First-principles data

Li2CrUSe4 in P2/m
functional: r2SCAN
local magnetic moment on Cr: 3.44 Bohr magnetons
local magnetic moment on U: 2.27 Bohr magnetons

RbAg2F5 in C2/c
functional: r2SCAN
magnetic moment: 0.00 μ_B/atom

CsRa2Cr2F11 in I4/mmm
functional: r2SCAN+U shifted to the HSE06 gap
long-wavelength index of refraction: 1.51
ε∞: 2.27
real refractive index (589 nm): 1.52
long-wavelength birefringence: 0.007
Δn at 589 nm: 0.007
constringence: 81

Ba3CoMn2O9 in C2/m
functional: r2SCAN+U
distance between the nearest cobalt and oxygen atoms: 1.86 angstrom
distance between the nearest manganese and oxygen atoms: 1.90 angstrom
distance between the nearest barium and oxygen atoms: 2.83 angstrom

ErVB4 in Pbam
functional: r2SCAN
mean Bader charge on erbium atoms: 1.66 e
mean Bader charge on vanadium atoms: 1.13 e
mean Bader charge on boron atoms: -0.70 e

Na2TlPbCl6 in R3
functional: r2SCAN+rVV10 shifted to the HSE06 gap
long-wavelength index of refraction: 2.19
ε∞: 4.82
real refractive index (589 nm): 1.66
long-wavelength birefringence: 0.123
Δn at 589 nm: 0.108
threshold energy for direct absorption of 1 per micrometer: 0.92 eV

Mg5Al in P1
functional: r2SCAN
shear modulus G: 20.6 GPa
Young's modulus E: 53.5 GPa
lateral contraction ratio ν: 0.30
density: 1.93 g/cc
K: 44.3 GPa
universal anisotropic index: 0.16

silver tetraiodozincate in Aem2
functional: PET-MAD-S 1.6 (machine-learned potential)
bulk modulus B: 16 GPa

Ca2AgSb in Fm-3m
functional: r2SCAN+rVV10
mean Bader charge on calcium atoms: 1.36 e
mean Bader charge on silver atoms: -1.01 e
mean Bader charge on antimony atoms: -1.71 e

CoAuCu4Sn6 in P-3m1
functional: PBEsol
elastic modulus C33: 157.8 GPa
elastic modulus C44: 62.03 GPa
isotropic Poisson ratio (VRH): 0.317
vL (polycrystal): 4.132 km/s
transverse sound velocity vt of the polycrystalline aggregate: 2.139 km/s
Debye temperature from elastic constants: 269.3 K

Ti2CuAl3 in Cmmm
functional: PET-OMat-S (machine-learned potential)
bulk modulus B: 113 GPa

Tb4CuAl12 in Im-3m
functional: r2SCAN
formation enthalpy: -0.46 eV/atom

2H-molybdenum disulfide in P6_3/mmc, V_S center
functional: HSE06
zero-phonon line for hole capture in charge state -1: 0.86 eV
structural relaxation energy after a defect of charge -1 captures a hole: 0.10 eV
mean phonon energy of the q → q + 1 hole-capture transition with q = -1: 28 meV
lower bound on the HR factor for hole capture at charge -1: 3.4
classical barrier height Eb for nonradiative h⁺ capture at q = -1: 1.50 eV
luminescence band maximum for radiative capture of a hole by the defect with charge -1: 0.76 eV

Na3ScPu2S6 in C2/m
functional: r2SCAN
electron effective mass along the b axis: 14 m_0

ZnGaAlO4 in Imma, Mg on Ga's site, in the growth that favours it most
functional: r2SCAN with HSE06 band edges
remark: further charges may be stable
formation energy E_f of the defect with charge 0 for a Fermi level at the top of the valence band: 1.61 eV
formation energy E_f of the defect with charge -1 for a Fermi level at the top of the valence band: 2.75 eV

Rb2BaMo2O8 in R-3m, holes
functional: HSE06 + spin-orbit coupling
remark: The holes are so heavy that they may hop rather than move in bands, which the calculation assumes
Seebeck coefficient at 600 K and a carrier concentration of 1e+18 cm⁻³: 834 uV/K
Seebeck coefficient at 600 K and a carrier concentration of 1e+19 cm⁻³: 635 uV/K
Seebeck coefficient at 600 K and a carrier concentration of 1e+20 cm⁻³: 438 uV/K
Seebeck coefficient at 600 K and a carrier concentration of 1e+21 cm⁻³: 244 uV/K